{"compound": "I4/mmm MoSi2(101) on P-43m Cu3VS4(110)", "method": "r2SCAN+rVV10", "remark": "this method failed a lab check: work of separation", "work of separation [J/m²]": 1.27}
{"compound": "IrRhTe4", "space_group": "No. 10", "method": "r2SCAN+rVV10", "mean Bader charge (Rh) [e]": -0.22, "mean Bader charge (Ir) [e]": -0.41, "mean Bader charge (Te) [e]": 0.16}
{"compound": "Se2TlTm", "space_group": "No. 166", "method": "r2SCAN and r2SCAN+rVV10", "static permittivity": 21}
{"compound": "Ga2Se3TeZn", "space_group": "No. 1", "method": "r2SCAN+rVV10", "vibrational free energy (50 K) [meV/atom]": 27, "vibrational free energy (100 K) [meV/atom]": 22, "vibrational free energy (200 K) [meV/atom]": 0.0, "vibrational free energy (298 K) [meV/atom]": -33, "vibrational free energy (600 K) [meV/atom]": -177, "vibrational free energy (1000 K) [meV/atom]": -429}